Computed values

Calculations on Ti3CuZn2 (P4/mmm) with DFT-r2SCAN yield a unit-cell volume (Z = 1) of 89.88 Å³. With PET-OMAD-S (machine-learned potential), we obtain for Al4AsP3 (P-43m) a unit-cell volume of 168.3 Å³, a number of formula units Z of 1 and a volume per atom of 21.04 Å³. With r²SCAN+D4, we obtain for AgAuSe (Fddd) a unit-cell volume (48 atoms) of 1089 Å³ and a volume per atom of 22.68 Å³. Calculations on InNiO3 (Pnma) with DFT-PBEsol (remark: doubtful) yield a unit-cell volume (Z = 4) of 199.5 Å³. With DFT-r2SCAN, we obtain for BaIrO4 (P-1) a unit-cell volume (12 atoms) of 197.4 Å³. Calculations on ZrTe3O8 (Ia-3) with DFT-r2SCAN yield a unit-cell volume of 1478 Å³, a number of atoms in the cell of 96 and a volume per atom of 15.40 Å³. With SevenNet-l3i5 (machine-learned potential), we obtain for Na3Ba3Bi2P (P-6) a unit-cell volume of 312.0 Å³ and a number of atoms in the cell of 9. Calculations on Ta3Nb3Ga4 (Amm2) with DFT-PBE yield a unit-cell volume of 338.7 Å³ and a number of formula units Z of 2. With DFT-r2SCAN, we obtain for Sc2ZrGeN (Cmcm) a unit-cell volume (20 atoms) of 335.6 Å³ and a volume per atom of 16.78 Å³. With DFT-r2SCAN, we obtain for Lu2CrO6 (Ccce) a unit-cell volume (36 atoms) of 429.1 Å³ and a volume per atom of 11.92 Å³. Calculations on Sc2CBr (R-3m) with DFT-r2SCAN yield a unit-cell volume (hexagonal axes, 12 atoms) of 205.8 Å³. With DFT-r2SCAN, we obtain for In2V2O7 (C2/m) a unit-cell volume (22 atoms) of 292.8 Å³. Calculations on Li7TaO6 (R3) with DFT-HSE06 yield a unit-cell volume (hexagonal axes) of 383.7 Å³ and a number of atoms in the cell of 42. With DFT-r2SCAN, we obtain for BaHf8C2N8 (P2/m) a unit-cell volume (Z = 1) of 262.2 Å³. With DFT-PBEsol, we obtain for Sr2Au3Si (R-3m) a unit-cell volume (hexagonal axes, Z = 3) of 383.4 Å³ and a volume per atom of 21.30 Å³. With r²SCAN+U+rVV10, we obtain for Mn3O2(TeO3)2 (C2/m) a unit-cell volume (26 atoms) of 371.3 Å³. Calculations on rock-salt MgS (Fm-3m) with r²SCAN+D3(BJ) yield a unit-cell volume (Z = 4) of 137.4 Å³. Calculations on Ca2Pd2Li (Immm) with HISS yield a unit-cell volume of 220.7 Å³, a number of formula units Z of 2 and a volume per atom of 22.07 Å³. Calculations on V4Mo3 (I4/mmm) with DFT-r2SCAN yield a unit-cell volume (14 atoms) of 199.2 Å³ and a volume per atom of 14.23 Å³. With PBE+D3(BJ), we obtain for PdTaNbSe6 (Cm) a unit-cell volume of 380.9 Å³ and a number of formula units Z of 2. Calculations on YAlO3 (R-3c) with DFT-PBEsol yield a unit-cell volume (hexagonal axes, 30 atoms) of 301.4 Å³ and a volume per atom of 10.05 Å³. Calculations on Cs2K2ZnBi2 (R-3m) with N12 yield a unit-cell volume (hexagonal axes, 21 atoms) of 1061 Å³. With MACE-MPA-0 (machine-learned potential), we obtain for Hf3ZrMo6Cr2 (R3m) a unit-cell volume (hexagonal axes) of 622.6 Å³ and a number of formula units Z of 3. With r²SCAN+D4, we obtain for NbO2I (Pnma) a unit-cell volume of 313.1 Å³ and a number of atoms in the cell of 16.